DFT results

compound	symmetry	functional	hyperbolic window width [eV]	average interband contribution to Im(ε) in the 800–2500 nm range
TiV5Mo6	Immm	DFT (r2SCAN)	0.00	36